DFT results

Calculations on Ce$_{5}$Cm$_{3}$N$_{8}$ (R$\bar{3}$m) with DFT (r2SCAN) yield a PDOS(E$_{F}$) of cerium 5d orbitals per eV per atom of Ce of 0.23, a PDOS(E$_{F}$) of cerium 4f orbitals per eV per atom of Ce of 1.89, a curium 6d projected DOS at the Fermi energy per eV per curium atom of 0.24, a curium 5f projected DOS at the Fermi energy per eV per curium atom of 0.060 and a PDOS(E$_{F}$) of nitrogen 2p orbitals per eV per atom of N of 0.034.
With hybrid DFT (HSE06), we obtain for Zr$_{2}$AgAl$_{2}$ (P4/mbm) a density of states within about 0.2 eV of the Fermi energy of 0.302 states/eV per atom.
Calculations on MgHg2Te3 (Cmc21) with r2SCAN+SOC (remark: The undoped crystal's own electrons and holes change the coefficient by 10 μV/K or more up to 10¹⁸ per cm³ at 600 K and up to 10¹⁹ at 900 K, and the second set's often at heavier doping and lower temperature too. Those values, of which some even have their sign reversed, hang on the gap, and on giving electrons and holes the same relaxation time. r2SCAN usually makes a gap too narrow. HSE06 gives these bands a gap of 0.83 eV) yield an intrinsic conductivity normalised by the relaxation time τ at room temperature of 3.2e-05 ×10¹⁸ per Ω m s, an intrinsic conductivity normalised by the relaxation time τ at 600 K of 0.016 ×10¹⁸ per Ω m s and an intrinsic conductivity normalised by the relaxation time τ at 900 K of 0.16 ×10¹⁸ per Ω m s.
As measured, unstrained SiC (6H, P63mc) has a band gap of 3.03 eV (300 K). With hybrid DFT (HSE06), we obtain for 6H-SiC (P6$_{3}$mc) ((0001) biaxial strain, ε = +0.8%) a calculated VBM–CBM gap of 2.9 eV.